[LDA] HgAlGaTe2Se2 (space group P1): unit-cell volume (Z = 1) = 196.2 Å³
[PBE+D3(BJ)] AlGa2N3 (space group No. 36): unit-cell volume = 274.7 Å³, number of formula units Z = 4